Compound, Symmetry, Case, Method, Remark, Result
Sr12Ag6In, Im-3, -, DFT-r2SCAN, -, states at the Fermi level 0.77 per eV per atom
LaCuOS, P4/nmm, holes, r2SCAN + SOC, -, Seebeck coefficient at 900 K (doping 1e+18 per cm³) 742 μV/K; Seebeck coefficient at 900 K (doping 1e+19 per cm³) 544 μV/K; Seebeck coefficient at 900 K (doping 1e+20 per cm³) 347 μV/K; Seebeck coefficient at 900 K (doping 1e+21 per cm³) 158 μV/K
Y2MnCrO6, P21/c, -, r2SCAN+U and HSE06, -, static dielectric constant 17.6
AmVSiO5, P-1, -, DFT-HSE06, -, sizes of the largest moments within atomic spheres (Am) 5.36 μB; sizes of the largest moments within atomic spheres (V) 1.47 μB
Mg0.238Y0.762NiSb, F-43m, chemically disordered alloy, DFT-r2SCAN, -, volume 20.6 Å³/atom
GaCrVO6, P4_2nm, -, r2SCAN + SOC, -, magnetic anisotropy constant 0.092 MJ/m³; magnetic anisotropy energy 0.050 meV per magnetic atom; magnetic anisotropy field 0.86 T; magnetic hardness parameter 1.27; bound on the energy product 14 kJ/m³; spin magnetisation 0.27 T
MgCdHg2Se4, I-42m, -, PBE0, without LO-TO splitting, highest zone-center phonon frequency 271 cm-1
YSc2AlN4, R-3m, "+1.6% biaxial strain parallel to (10-10), zero out-of-plane strain", DFT-HSE06, -, lowest optical phonon at the zone centre (negative if imaginary) 122.1 cm⁻¹
Ti4Zn3Ga, Pmmm, -, DFT-r2SCAN, -, shear modulus 68.4 GPa; Young's modulus 172 GPa; Poisson ratio 0.26; density 6.15 g/cm³; hydrostatic bulk modulus 117 GPa; universal anisotropy index 1.3
Hf10NiSnSb4, I422, -, DFT-r2SCAN, -, absorption of a small sphere in water (400 to 700 nm) 17 μm²/μm³; absorption of a small sphere in water (700 to 1350 nm) 5.4 μm²/μm³
YNi3Al2, P6/mmm, -, DFT-r2SCAN, -, interband ε2 (3 eV) 9.4; interband ε2 (5 eV) 6.4
C6H14N4O2, C2/c, -, r2SCAN+rVV10, -, elastic constant (C46) 0.0 GPa
MnZr2S4, C2/m, -, DFT-r2SCAN, -, bulk modulus 72 GPa
SrIrZn3, C2/m, -, DFT-r2SCAN, -, resistivity times mean free path along worst axis 41.9 ×10⁻¹⁶ Ω m²
Fe3NiPd12, P4/mmm, -, DFT-r2SCAN, -, magnetisation 0.78 T; spin polarisation at Fermi level -57 %
KNa2Au3As2, R-3m, -, DFT-PBEsol, -, volume 23.5 Å³/atom
Al2SiSe, I-42d, (103) face, r2SCAN+rVV10, -, surface energy 1.00 J/m2
CuGe2O5, P-1, on the lattice of CdGe2O5, BLYP+D3(BJ), doubtful: the gap is so narrow that the bands may be crossed or inverted, computed band gap 0.02 eV
NdOI, P4/nmm, -, optB88-vdW+U, -, largest spin moment on one atom 2.927 μB
SrMgAg2Al2, P-3m1, -, DFT-r2SCAN, -, nearest neighbours (Ag–Al) 2.62 Å; nearest neighbours (Mg–Ag) 2.95 Å; nearest neighbours (Sr–Al) 3.52 Å
Hf0.9Nd0.1O1.95/4H-SiC, -, -, r2SCAN with hybrid band edges, a learned potential made the glass; 4f levels left out, hole barrier 2.142 eV
MgCoO3, R-3, "(10-11) face, slab thickness = 8.1 Å", HISS, -, largest spin moment on one atom 2.214 μB
Sn2ZrSe6, R-3, -, optB88-vdW, without LO-TO splitting, highest zone-center phonon frequency 224 cm-1
TiPdPt2, P4/mmm, -, DFT-r2SCAN, -, computed band gap with spin-orbit coupling 0.00 eV